Computed values

- Nb2O3 [R-3], electrons as charge carriers: r2SCAN with spin–orbit coupling (remark: The undoped crystal's own electrons and holes change the coefficient by 10 μV/K or more up to 10¹⁹ per cm³ at 300 K, up to 10²¹ at 600 K and up to 10²¹ at 900 K, and the second set's often at heavier doping and lower temperature too. Those values, of which some even have their sign reversed, hang on the gap, and on giving electrons and holes the same relaxation time. r2SCAN usually makes a gap too narrow. HSE06 gives these bands a gap of 0.49 eV; The electrons are so heavy that they may hop rather than move in bands, which the calculation assumes) peak τ-scaled power factor σS²/τ at 300 K 12 ×10¹⁰ W/(m K² s), peak τ-scaled power factor σS²/τ at 600 K 13 ×10¹⁰ W/(m K² s), peak τ-scaled power factor σS²/τ at 900 K 6.2 ×10¹⁰ W/(m K² s)
- NOF [P212121]: r2SCAN+rVV10 E above hull 0.0 meV/atom, cohesion energy 3.35 eV atom⁻¹, density ρ 2.03 g/cm3; vs lab value: NOF (solid): density = 1.719 g/cm³ (solid, below melting point)
- MnNi2PdN [P4/mmm]: r2SCAN average volume per atom 11.3 Å^3/atom
- Mg2SeTe [R3m]: PBEsol relative total energy (P3m1 phase taken as zero) 4.61 meV/atom
- Bi2NiGaO6 [R3]: r2SCAN magnetization M 0.00 μB per atom
- Ni2FeO4 [Fd-3m]: r2SCAN+U N(E_F) 0.37 per eV per atom
- Ti12SnSb3 [Pmmm]: r2SCAN Ti 3d partial density of states at the Fermi level per eV per Ti atom 1.02, Sn 5s partial density of states at the Fermi level per eV per Sn atom 0.011, Sn 5p partial density of states at the Fermi level per eV per Sn atom 0.18, Sb 5s partial density of states at the Fermi level per eV per Sb atom 0.007, Sb 5p partial density of states at the Fermi level per eV per Sb atom 0.093
- LaCu3O4 [Pm-3n]: r2SCAN+U unscreened plasma energy of the conduction electrons 1.98 eV, lowest volume plasmon energy E_p 1.26 eV, spectral width of the transmission window above the plasmon 1.16 eV, fraction of incident sunlight absorbed by an opaque specimen 75 %, visible light transmission (VLT) through a 10 nm film 87 %, avg. Im ε_inter for λ from 800 to 2500 nm 2.9
- beta-FeP4 [C2/c], at 300 K: r2SCAN frequency at 50% cumulative lattice thermal conductivity for 100 nm grains 165 1/cm, frequency at 90% cumulative lattice thermal conductivity for 100 nm grains 281 1/cm
- BaAgBi [P63/mmc]: r2SCAN+rVV10 formation energy per atom -0.79 eV atom⁻¹
- SrPt4B [P6/mmm]: r2SCAN N(E_F) including spin-orbit coupling 0.44 per eV per atom
- Rh2SbTe2 [P63/mmc]: r2SCAN+rVV10 calculated band-gap energy 0.00 eV
- Pb2TeO5 [C2/c]: HSE06 calculated band-gap energy 3.46 eV
- CrPt7 [I4/mmm], +3% uniaxial strain along [001]: N12 calculated band-gap energy 0.00 eV
- NiPdP [P-62m]: r2SCAN magnetization M 0.00 μB per atom
- Ir0.746Pt0.254 [Fm-3m], random-alloy phase: r2SCAN average volume per atom 14.5 Å^3/atom